Bi2C3N6 (#167) by HSE06 hybrid DFT → cell volume (hexagonal axes) 1193 Å³, number of formula units Z 6
CdCsLaTe3 (#63) by r2SCAN+rVV10 → volume of the conventional unit cell 944.2 Å³, number of atoms in the cell 24
Cu2InPd (#123) by DFT-LDA → unit cell volume 55.17 Å³, number of formula units Z 1
copper (Cu) by r2SCAN meta-GGA → unit cell volume (4 atoms) 45.90 Å³
chalcopyrite copper gallium sulfide by MACE-MPA-0 (machine-learned potential) → volume of the unit cell 307.3 Å³, number of formula units Z 4
RuNi5Cu2 (Immm) by GGA-PBEsol → unit cell volume (16 atoms) 176.1 Å³
Cu6TaTe8V (#115) by HSE06 hybrid DFT → unit cell volume 430.2 Å³, number of formula units Z 1
MnGe4Se5 (I4) by r2SCAN meta-GGA (remark: not the ground state) → cell volume V (Z = 2) 450.6 Å³
rhombohedral lanthanum gallate by PET-OMAD-S (machine-learned potential) → unit cell volume (hexagonal axes) 358.4 Å³, number of formula units Z 6
β-germanium telluride by SCAN → conventional cell volume (8 atoms) 207.3 Å³
YScCu6 (P4/mmm) by revTPSS → cell volume 116.7 Å³, number of atoms in the cell 8, volume per atom 14.59 Å³
Al2PTaO8 (Cmmm) by r2SCAN+D3(BJ) → conventional cell volume (24 atoms) 217.3 Å³, volume per atom 9.055 Å³